Computed values

r2SCAN + spin-orbit coupling gives monoclinic gallium telluride (C2/m, monoclinic) an intrinsic electrical conductivity in the most conductive direction divided by the relaxation time at 600 K of 4e-05 ×10¹⁸ per Ω m s, an intrinsic electrical conductivity in the most conductive direction divided by the relaxation time at 900 K of 0.0045 ×10¹⁸ per Ω m s, an undoped σ/τ along the second-best conducting axis at 600 K of 3.6e-05 ×10¹⁸ per Ω m s, an undoped σ/τ along the second-best conducting axis at 900 K of 0.0041 ×10¹⁸ per Ω m s, an intrinsic conductivity per relaxation time σ/τ at 600 K along the least conductive axis of 1.1e-05 ×10¹⁸ per Ω m s and an intrinsic conductivity per relaxation time σ/τ at 900 K along the least conductive axis of 0.0016 ×10¹⁸ per Ω m s.
HSE06 + spin-orbit coupling predicts that Ge2Sb2Se5 (P-3m1, trigonal) has a 300 K conductivity-to-relaxation-time ratio (undoped) of 0.00038 ×10¹⁸ per Ω m s, a 600 K conductivity-to-relaxation-time ratio (undoped) of 0.050 ×10¹⁸ per Ω m s and a 900 K conductivity-to-relaxation-time ratio (undoped) of 0.39 ×10¹⁸ per Ω m s.
HSE06 + spin-orbit coupling gives Re2SbO6 (C2/c, monoclinic) an intrinsic electrical conductivity in the most conductive direction divided by the relaxation time at 300 K of 180 ×10¹⁸ per Ω m s, an intrinsic electrical conductivity in the most conductive direction divided by the relaxation time at 600 K of 180 ×10¹⁸ per Ω m s, an intrinsic electrical conductivity in the most conductive direction divided by the relaxation time at 900 K of 170 ×10¹⁸ per Ω m s, an undoped σ/τ along the second-best conducting axis at 300 K of 160 ×10¹⁸ per Ω m s, an undoped σ/τ along the second-best conducting axis at 600 K of 160 ×10¹⁸ per Ω m s and an undoped σ/τ along the second-best conducting axis at 900 K of 160 ×10¹⁸ per Ω m s.
r2SCAN + spin-orbit coupling predicts that K3Ag3As2 (R-3m) has a 600 K conductivity-to-relaxation-time ratio (undoped) of 2.3e-05 ×10¹⁸ per Ω m s and a 900 K conductivity-to-relaxation-time ratio (undoped) of 0.0030 ×10¹⁸ per Ω m s.
r2SCAN + spin-orbit coupling predicts that Ba2ZnSb2 (Ibam, orthorhombic) (remark: The undoped crystal's own electrons and holes change the coefficient by 10 μV/K or more up to 10¹⁹ per cm³ at 600 K and up to 10¹⁹ at 900 K, and the second set's often at heavier doping and lower temperature too. Those values hang on the gap, and on giving electrons and holes the same relaxation time. r2SCAN usually makes a gap too narrow. HSE06 gives these bands a gap of 0.58 eV) has a 300 K conductivity-to-relaxation-time ratio (undoped) of 0.00083 ×10¹⁸ per Ω m s, a 600 K conductivity-to-relaxation-time ratio (undoped) of 0.12 ×10¹⁸ per Ω m s and a 900 K conductivity-to-relaxation-time ratio (undoped) of 0.81 ×10¹⁸ per Ω m s.
HSE06 + spin-orbit coupling gives Ba2Bi2O2S3 (C2/m, monoclinic) a 900 K conductivity-to-relaxation-time ratio (undoped) of 0.00015 ×10¹⁸ per Ω m s.
HSE06 + spin-orbit coupling gives Cu2CdGeTe3S (Cm, monoclinic) a 600 K conductivity-to-relaxation-time ratio (undoped) of 0.0045 ×10¹⁸ per Ω m s and a 900 K conductivity-to-relaxation-time ratio (undoped) of 0.077 ×10¹⁸ per Ω m s.
HSE06 + spin-orbit coupling gives CaLaCuSe2S (Cmcm, orthorhombic) a 900 K conductivity-to-relaxation-time ratio (undoped) of 6.1e-05 ×10¹⁸ per Ω m s.
r2SCAN + spin-orbit coupling gives Sr2Ca3Sb4 (P2_1/c, monoclinic) (remark: The undoped crystal's own electrons and holes change the coefficient by 10 μV/K or more up to 10¹⁸ per cm³ at 300 K, up to 10²⁰ at 600 K and up to 10²⁰ at 900 K, and the second set's often at heavier doping and lower temperature too. Those values, of which some even have their sign reversed, hang on the gap, and on giving electrons and holes the same relaxation time. r2SCAN usually makes a gap too narrow. HSE06 gives these bands a gap of 0.52 eV) an intrinsic electrical conductivity in the most conductive direction divided by the relaxation time at 300 K of 0.044 ×10¹⁸ per Ω m s, an intrinsic electrical conductivity in the most conductive direction divided by the relaxation time at 600 K of 1.7 ×10¹⁸ per Ω m s, an intrinsic electrical conductivity in the most conductive direction divided by the relaxation time at 900 K of 6.5 ×10¹⁸ per Ω m s, an undoped σ/τ along the second-best conducting axis at 300 K of 0.033 ×10¹⁸ per Ω m s, an undoped σ/τ along the second-best conducting axis at 600 K of 1.2 ×10¹⁸ per Ω m s and an undoped σ/τ along the second-best conducting axis at 900 K of 4.9 ×10¹⁸ per Ω m s.
r2SCAN + spin-orbit coupling gives CaZn3O4 (Amm2) a ratio of a-axis electrical conductivity to relaxation time at 900 K without doping of 0.00036 ×10¹⁸ per Ω m s, a ratio of b-axis electrical conductivity to relaxation time at 900 K without doping of 0.00033 ×10¹⁸ per Ω m s and a σc/τ (undoped, 900 K) of 0.00033 ×10¹⁸ per Ω m s.
r2SCAN + spin-orbit coupling predicts that NaCuSe (P4/nmm, tetragonal) (remark: The undoped crystal's own electrons and holes change the coefficient by 10 μV/K or more up to 10¹⁸ per cm³ at 600 K and up to 10¹⁹ at 900 K, and the second set's often at heavier doping and lower temperature too. Those values, of which some even have their sign reversed, hang on the gap, and on giving electrons and holes the same relaxation time. r2SCAN usually makes a gap too narrow. HSE06 gives these bands a gap of 1.16 eV) has a ratio of a-axis electrical conductivity to relaxation time at 300 K without doping of 6.1e-05 ×10¹⁸ per Ω m s, a ratio of a-axis electrical conductivity to relaxation time at 600 K without doping of 0.034 ×10¹⁸ per Ω m s, a ratio of a-axis electrical conductivity to relaxation time at 900 K without doping of 0.35 ×10¹⁸ per Ω m s, a σc/τ (undoped, 300 K) of 4e-05 ×10¹⁸ per Ω m s, a σc/τ (undoped, 600 K) of 0.023 ×10¹⁸ per Ω m s and a σc/τ (undoped, 900 K) of 0.25 ×10¹⁸ per Ω m s.
r2SCAN + spin-orbit coupling predicts that AgBiCr4O14 (I4) (remark: The holes are so heavy that they may hop rather than move in bands, which the calculation assumes) has a ratio of a-axis electrical conductivity to relaxation time at 900 K without doping of 3.2e-05 ×10¹⁸ per Ω m s and a σc/τ (undoped, 900 K) of 1.7e-05 ×10¹⁸ per Ω m s.
r2SCAN + spin-orbit coupling predicts that Y2AgP2O (C2/m, monoclinic) (remark: The undoped crystal's own electrons and holes change the coefficient by 10 μV/K or more up to 10¹⁹ per cm³ at 300 K, up to 10²⁰ at 600 K and up to 10²⁰ at 900 K, and the second set's often at heavier doping and lower temperature too. Those values, of which some even have their sign reversed, hang on the gap, and on giving electrons and holes the same relaxation time. r2SCAN usually makes a gap too narrow. HSE06 gives these bands a gap of 0.35 eV) has an intrinsic conductivity per relaxation time σ/τ at 300 K along the least conductive axis of 0.15 ×10¹⁸ per Ω m s, an intrinsic conductivity per relaxation time σ/τ at 600 K along the least conductive axis of 1.1 ×10¹⁸ per Ω m s and an intrinsic conductivity per relaxation time σ/τ at 900 K along the least conductive axis of 2.6 ×10¹⁸ per Ω m s.
HSE06 + spin-orbit coupling predicts that cubic antiperovskite Ca3BiN has a 300 K conductivity-to-relaxation-time ratio (undoped) of 7.1e-06 ×10¹⁸ per Ω m s, a 600 K conductivity-to-relaxation-time ratio (undoped) of 0.0088 ×10¹⁸ per Ω m s and a 900 K conductivity-to-relaxation-time ratio (undoped) of 0.12 ×10¹⁸ per Ω m s.
HSE06 + spin-orbit coupling predicts that BaCu2P4 (Fddd, orthorhombic) has a ratio of a-axis electrical conductivity to relaxation time at 300 K without doping of 11 ×10¹⁸ per Ω m s, a ratio of a-axis electrical conductivity to relaxation time at 600 K without doping of 14 ×10¹⁸ per Ω m s, a ratio of a-axis electrical conductivity to relaxation time at 900 K without doping of 17 ×10¹⁸ per Ω m s, a ratio of b-axis electrical conductivity to relaxation time at 300 K without doping of 15 ×10¹⁸ per Ω m s, a ratio of b-axis electrical conductivity to relaxation time at 600 K without doping of 17 ×10¹⁸ per Ω m s and a ratio of b-axis electrical conductivity to relaxation time at 900 K without doping of 20 ×10¹⁸ per Ω m s.
r2SCAN + spin-orbit coupling gives GeP3 (R-3m) (remark: The undoped crystal's own electrons and holes change the coefficient by 10 μV/K or more up to 10²¹ per cm³ at 300 K, up to 10²¹ at 600 K and up to 10²¹ at 900 K, and the second set's often at heavier doping and lower temperature too. Those values hang on the overlap, and on giving electrons and holes the same relaxation time. r2SCAN can close a real gap. HSE06 gives these bands no gap) a ratio of a-axis electrical conductivity to relaxation time at 300 K without doping of 300 ×10¹⁸ per Ω m s, a ratio of a-axis electrical conductivity to relaxation time at 600 K without doping of 300 ×10¹⁸ per Ω m s, a ratio of a-axis electrical conductivity to relaxation time at 900 K without doping of 300 ×10¹⁸ per Ω m s, a σc/τ (undoped, 300 K) of 540 ×10¹⁸ per Ω m s, a σc/τ (undoped, 600 K) of 540 ×10¹⁸ per Ω m s and a σc/τ (undoped, 900 K) of 540 ×10¹⁸ per Ω m s.
r2SCAN + spin-orbit coupling predicts that Y2GeNbN5 (Cmc2_1, orthorhombic) (remark: The undoped crystal's own electrons and holes change the coefficient by 10 μV/K or more up to 10¹⁸ per cm³ at 600 K and up to 10¹⁹ at 900 K, and the second set's often at heavier doping and lower temperature too. Those values, of which some even have their sign reversed, hang on the gap, and on giving electrons and holes the same relaxation time. r2SCAN usually makes a gap too narrow. HSE06 gives these bands a gap of 1.09 eV) has a ratio of a-axis electrical conductivity to relaxation time at 300 K without doping of 2.7e-05 ×10¹⁸ per Ω m s, a ratio of a-axis electrical conductivity to relaxation time at 600 K without doping of 0.024 ×10¹⁸ per Ω m s, a ratio of a-axis electrical conductivity to relaxation time at 900 K without doping of 0.32 ×10¹⁸ per Ω m s, a ratio of b-axis electrical conductivity to relaxation time at 300 K without doping of 5.9e-06 ×10¹⁸ per Ω m s, a ratio of b-axis electrical conductivity to relaxation time at 600 K without doping of 0.0057 ×10¹⁸ per Ω m s and a ratio of b-axis electrical conductivity to relaxation time at 900 K without doping of 0.073 ×10¹⁸ per Ω m s.
r2SCAN + spin-orbit coupling predicts that Cu2HgSiS4 (I-42m, tetragonal) (remark: The undoped crystal's own electrons and holes change the coefficient by 10 μV/K or more up to 10¹⁸ per cm³ at 600 K and up to 10¹⁹ at 900 K, and the second set's often at heavier doping and lower temperature too. Those values, of which some even have their sign reversed, hang on the gap, and on giving electrons and holes the same relaxation time. r2SCAN usually makes a gap too narrow. HSE06 gives these bands a gap of 1.56 eV) has a ratio of a-axis electrical conductivity to relaxation time at 600 K without doping of 0.011 ×10¹⁸ per Ω m s, a ratio of a-axis electrical conductivity to relaxation time at 900 K without doping of 0.20 ×10¹⁸ per Ω m s, a σc/τ (undoped, 600 K) of 0.0074 ×10¹⁸ per Ω m s and a σc/τ (undoped, 900 K) of 0.12 ×10¹⁸ per Ω m s.
HSE06 + spin-orbit coupling gives aluminum antimonide (P4_2/mnm, tetragonal) a ratio of a-axis electrical conductivity to relaxation time at 600 K without doping of 7.4e-05 ×10¹⁸ per Ω m s, a ratio of a-axis electrical conductivity to relaxation time at 900 K without doping of 0.0053 ×10¹⁸ per Ω m s, a σc/τ (undoped, 600 K) of 4.4e-05 ×10¹⁸ per Ω m s and a σc/τ (undoped, 900 K) of 0.0039 ×10¹⁸ per Ω m s.
HSE06 + spin-orbit coupling gives Cd2SeS (P3m1, trigonal) a 900 K conductivity-to-relaxation-time ratio (undoped) of 0.00018 ×10¹⁸ per Ω m s.
r2SCAN + spin-orbit coupling predicts that Ca2Ge (Pnma) (remark: The undoped crystal's own electrons and holes change the coefficient by 10 μV/K or more up to 10¹⁸ per cm³ at 600 K and up to 10¹⁹ at 900 K, and the second set's often at heavier doping and lower temperature too. Those values, of which some even have their sign reversed, hang on the gap, and on giving electrons and holes the same relaxation time. r2SCAN usually makes a gap too narrow. HSE06 gives these bands a gap of 0.74 eV) has a 300 K conductivity-to-relaxation-time ratio (undoped) of 1.5e-05 ×10¹⁸ per Ω m s, a 600 K conductivity-to-relaxation-time ratio (undoped) of 0.014 ×10¹⁸ per Ω m s and a 900 K conductivity-to-relaxation-time ratio (undoped) of 0.18 ×10¹⁸ per Ω m s.
r2SCAN + spin-orbit coupling predicts that Sb2Se3 (Fdd2) (remark: The undoped crystal's own electrons and holes change the coefficient by 10 μV/K or more up to 10¹⁸ per cm³ at 300 K, up to 10¹⁹ at 600 K and up to 10²⁰ at 900 K, and the second set's often at heavier doping and lower temperature too. Those values, of which some even have their sign reversed, hang on the gap, and on giving electrons and holes the same relaxation time. r2SCAN usually makes a gap too narrow. HSE06 gives these bands a gap of 0.39 eV) has a ratio of a-axis electrical conductivity to relaxation time at 300 K without doping of 0.011 ×10¹⁸ per Ω m s, a ratio of a-axis electrical conductivity to relaxation time at 600 K without doping of 0.28 ×10¹⁸ per Ω m s, a ratio of a-axis electrical conductivity to relaxation time at 900 K without doping of 1.5 ×10¹⁸ per Ω m s, a ratio of b-axis electrical conductivity to relaxation time at 300 K without doping of 0.094 ×10¹⁸ per Ω m s, a ratio of b-axis electrical conductivity to relaxation time at 600 K without doping of 1.7 ×10¹⁸ per Ω m s and a ratio of b-axis electrical conductivity to relaxation time at 900 K without doping of 6.3 ×10¹⁸ per Ω m s.
r2SCAN + spin-orbit coupling predicts that BaIr4S8 (C2/m, monoclinic) (remark: The undoped crystal's own electrons and holes change the coefficient by 10 μV/K or more up to 10¹⁹ per cm³ at 900 K, and the second set's often at heavier doping and lower temperature too. Those values hang on the gap, and on giving electrons and holes the same relaxation time. r2SCAN usually makes a gap too narrow. HSE06 gives these bands a gap of 1.61 eV) has a 600 K conductivity-to-relaxation-time ratio (undoped) of 0.00028 ×10¹⁸ per Ω m s and a 900 K conductivity-to-relaxation-time ratio (undoped) of 0.013 ×10¹⁸ per Ω m s.
r2SCAN + spin-orbit coupling gives Sr8Cu3In4N5 (Immm, orthorhombic) (remark: The undoped crystal's own electrons and holes change the coefficient by 10 μV/K or more up to 10²⁰ per cm³ at 300 K, up to 10²⁰ at 600 K and up to 10²¹ at 900 K, and the second set's often at heavier doping and lower temperature too. Those values, of which some even have their sign reversed, hang on the overlap, and on giving electrons and holes the same relaxation time. r2SCAN can close a real gap) a 300 K conductivity-to-relaxation-time ratio (undoped) of 83 ×10¹⁸ per Ω m s, a 600 K conductivity-to-relaxation-time ratio (undoped) of 89 ×10¹⁸ per Ω m s and a 900 K conductivity-to-relaxation-time ratio (undoped) of 93 ×10¹⁸ per Ω m s.
r2SCAN + spin-orbit coupling gives α-Na2PtO3 an intrinsic electrical conductivity in the most conductive direction divided by the relaxation time at 900 K of 0.00017 ×10¹⁸ per Ω m s, an undoped σ/τ along the second-best conducting axis at 900 K of 0.00014 ×10¹⁸ per Ω m s and an intrinsic conductivity per relaxation time σ/τ at 900 K along the least conductive axis of 4.9e-05 ×10¹⁸ per Ω m s.
r2SCAN + spin-orbit coupling gives ErAgPb (P-62m, hexagonal) (remark: The undoped crystal's own electrons and holes change the coefficient by 10 μV/K or more up to 10²⁰ per cm³ at 300 K, up to 10²¹ at 600 K and up to 10²¹ at 900 K, and the second set's often at heavier doping and lower temperature too. Those values, of which some even have their sign reversed, hang on the overlap, and on giving electrons and holes the same relaxation time. r2SCAN can close a real gap. In the DFT code and without spin-orbit coupling, HSE06 gives these bands no gap) a 300 K conductivity-to-relaxation-time ratio (undoped) of 38 ×10¹⁸ per Ω m s, a 600 K conductivity-to-relaxation-time ratio (undoped) of 40 ×10¹⁸ per Ω m s and a 900 K conductivity-to-relaxation-time ratio (undoped) of 43 ×10¹⁸ per Ω m s.
r2SCAN + spin-orbit coupling gives BaYCuS3 (Cmcm, orthorhombic) a ratio of a-axis electrical conductivity to relaxation time at 900 K without doping of 0.0018 ×10¹⁸ per Ω m s, a ratio of b-axis electrical conductivity to relaxation time at 900 K without doping of 0.00071 ×10¹⁸ per Ω m s and a σc/τ (undoped, 900 K) of 0.00070 ×10¹⁸ per Ω m s.
r2SCAN + spin-orbit coupling gives Hf3Pt4Bi2Sb2 (I-42m) (remark: The undoped crystal's own electrons and holes change the coefficient by 10 μV/K or more up to 10¹⁸ per cm³ at 600 K and up to 10¹⁹ at 900 K, and the second set's often at heavier doping and lower temperature too. Those values, of which some even have their sign reversed, hang on the gap, and on giving electrons and holes the same relaxation time. HSE06 gives these bands a gap of 0.71 eV) a ratio of a-axis electrical conductivity to relaxation time at 300 K without doping of 8.2e-05 ×10¹⁸ per Ω m s, a ratio of a-axis electrical conductivity to relaxation time at 600 K without doping of 0.044 ×10¹⁸ per Ω m s, a ratio of a-axis electrical conductivity to relaxation time at 900 K without doping of 0.44 ×10¹⁸ per Ω m s, a σc/τ (undoped, 300 K) of 1.1e-05 ×10¹⁸ per Ω m s, a σc/τ (undoped, 600 K) of 0.0068 ×10¹⁸ per Ω m s and a σc/τ (undoped, 900 K) of 0.085 ×10¹⁸ per Ω m s.
HSE06 + spin-orbit coupling gives Cd2SnGeP4 (I-4, tetragonal) a 900 K conductivity-to-relaxation-time ratio (undoped) of 0.00058 ×10¹⁸ per Ω m s.
HSE06 + spin-orbit coupling gives BaP2 (P21/c) a 600 K conductivity-to-relaxation-time ratio (undoped) of 0.00011 ×10¹⁸ per Ω m s and a 900 K conductivity-to-relaxation-time ratio (undoped) of 0.0078 ×10¹⁸ per Ω m s.
r2SCAN + spin-orbit coupling gives BaCdAsF (P4/nmm, tetragonal) a ratio of a-axis electrical conductivity to relaxation time at 600 K without doping of 5.6e-05 ×10¹⁸ per Ω m s, a ratio of a-axis electrical conductivity to relaxation time at 900 K without doping of 0.0054 ×10¹⁸ per Ω m s, a σc/τ (undoped, 600 K) of 3.9e-06 ×10¹⁸ per Ω m s and a σc/τ (undoped, 900 K) of 0.00031 ×10¹⁸ per Ω m s.
r2SCAN + spin-orbit coupling predicts that AgVOF4 (P2_1/c, monoclinic) (remark: The holes are so heavy that they may hop rather than move in bands, which the calculation assumes) has a 900 K conductivity-to-relaxation-time ratio (undoped) of 0.00013 ×10¹⁸ per Ω m s.